Calculated properties

compound	case	functional	remark	hole mass (harmonic mean over directions) [m_e]
antifluorite potassium telluride	uniaxial ε_[001] = +2%, ε$_{⊥}$ = 0	r²SCAN	doubtful	2.596